CdZnSe2 in P-4m2; r²SCAN; unit cell volume: 102.2 Å³; number of formula units Z: 1
Au₂AgGa₂ in P3̄m1, no. 164; AM05; unit cell volume: 92.88 Å³; number of atoms in the cell: 5; volume per atom: 18.58 Å³
CaRuGe in P4/nmm, no. 129; r²SCAN; unit cell volume (6 atoms): 123.7 Å³
SnHfF₆ in Fm3̄m, no. 225; r²SCAN; unit cell volume: 676.4 Å³; number of atoms in the cell: 32; volume per atom: 21.14 Å³
MgScTi in P4/nmm; PBEsol; unit cell volume: 122.8 Å³; number of formula units Z: 2
ScGa₃Al₂N₆ in P3m1, no. 156; PBEsol; unit cell volume: 138.4 Å³; number of formula units Z: 1
K₂PdCd₂Cl₈ in C2/m, no. 12; PET-OMat-S (machine-learned potential); unit cell volume (Z = 2): 720.9 Å³; volume per atom: 27.73 Å³
TaVMoC₂ in R3m, no. 160; r²SCAN; unit cell volume (hexagonal axes, Z = 3): 171.6 Å³; volume per atom: 11.44 Å³